formula	space group	case	functional	remark	result
tetragonal NiVZn2	P4/mmm	-	r2SCAN meta-GGA	-	E_form -0.2 eV/atom
cubic NaBr(100) covered by tetragonal Sn(110)	-	-	r2SCAN+rVV10	this method failed a lab check: work of separation	separation work 0.259 J/m^2
monoclinic CuInMgTe3	Cm	point defect Ga_In, 1 in every 6 substituted	PET-OMAD-S (machine-learned potential)	-	substitutional energy 0.0 eV
tetragonal barium peroxide	I4/mmm	point defect N_O	HSE06 hybrid DFT	-	charge-state transition level (+/0) under the CBM 2.58 eV; charge-state transition level (0/-) referenced to the VBM 2.78 eV; charge-state transition level (0/-) under the CBM 1.03 eV
tetragonal AgCMnSc2	P4/mmm	-	r2SCAN meta-GGA	not the ground state	DOS within ~0.2 eV of EF 0.415 states/eV per atom; spin polarization around the Fermi energy 16.24 %; largest single-site spin moment (m_max) 3.254 μ_B
YAuOS	Cmme	+2% biaxial strain in the (001) plane, other dimensions held	OFR2	-	average electron effective mass 1.13 m_e
rhombohedral AsLa6O12	R-3	-	r2SCAN meta-GGA	-	log-log slope of magnetic moment versus volume 0.22; incompressibility K 123 GPa
tetragonal RuTi3	P4/mmm	-	r2SCAN meta-GGA	-	electron-phonon resistivity at 300 K 44 μΩ-cm